First-principles data

compound, space group, theory, result
La6RhIr2N, R3, DFT-r2SCAN, convex hull distance ΔE_hull 98 meV/atom; cohesive energy per atom 5.59 eV atom⁻¹; total DOS at the Fermi energy 0.35 per eV per atom; bare Sommerfeld coefficient 8.3 mJ/(mol K²); density 7.92 g cm⁻³; SOC-corrected formation energy -0.767 eV atom⁻¹
TaWNb2P4, Fmm2, PBEsol+DMFT, γel 7.040 mJ/(mol K²)
CrSi2-type tantalum digermanide (TaGe2), -, DFT-r2SCAN, specific heat (300 K) 0.223 J g⁻¹ K⁻¹; electronic part of the specific heat 0.6 J/(mol K)
monoclinic barium bismuth arsenide (BaBiAs), "P2_1/m, monoclinic", r2SCAN+rVV10, convex hull distance ΔE_hull 1 meV/atom; cohesive energy per atom 3.52 eV atom⁻¹; total DOS at the Fermi energy 0.37 per eV per atom; bare Sommerfeld coefficient 2.64 mJ/(mol K²); density 6.92 g cm⁻³; SOC-corrected formation energy -0.921 eV atom⁻¹